Simulation summary

| Compound | Symmetry | Method | Mean Ag–neighbor distance (12 nearest neighbors) [Å] | Mean Au–neighbor distance (12 nearest neighbors) [Å] |
|---|---|---|---|---|
| Ag7Au2Cu | Pm | DFT-r2SCAN | 2.884 | 2.885 |